First-principles data

We ran DFT (r2SCAN) on tetragonal intermetallic Sr₅Zn₄In (P4/mmm) and found that its interband imaginary permittivity ε″ at 0.5 eV is 61, its interband imaginary permittivity ε″ at 0.75 eV is 38, its interband imaginary permittivity ε″ at 1 eV is 17, its interband imaginary permittivity ε″ at 1.25 eV is 11, its interband imaginary permittivity ε″ at 1.5 eV is 11 and its interband imaginary permittivity ε″ at 2 eV is 12.